Simulation summary

Crystal  Symmetry  Theory  Unscreened plasma frequency [eV]  Root mean square (RMS) electron velocity on the Fermi surface [×10⁵ m/s]  Resistivity–mean free path product (ρλ) [×10⁻¹⁶ Ω m²]  ω_p,min [eV]  max. plasma freq. [eV]  Electrical resistivity times electron mean free path (ρ·λ) for transport along the best axis [×10⁻¹⁶ Ω m²]
lithium barium mercury fluoride (LiBaHgF6)  P312  DFT (r2SCAN)  0.55  0.46  86.4  0.36  0.63  69.7
BaCa4Zn2  Cmmm  DFT (r2SCAN)  2.65  3.22  24.6  2.42  2.87  20.3
BaAu4Al4 intermetallic  I4/m  DFT (r2SCAN)  2.90  6.20  39.3  2.65  3.34  32.0
Y2Mg3Pt4 intermetallic  P21/c  DFT (r2SCAN)  3.29  4.66  22.5  3.07  3.49  20.5
Y3RhIr2Sn3 intermetallic  P-62m  DFT (r2SCAN)  3.52  4.54  20.1  2.79  4.64  11.6
barium gold silicide (BaAu3Si2)  C2/m  DFT (r2SCAN)  3.27  6.28  30.4  2.84  3.87  22.8
calcium rhodium tin antimonide (Ca2Rh4SnSb3)  P-4m2  DFT (r2SCAN)  3.72  4.71  18.0  2.50  4.20  13.9
InGa4Sn intermetallic  P6/mmm  DFT (r2SCAN)  7.86  11.5  9.68  7.01  8.24  8.68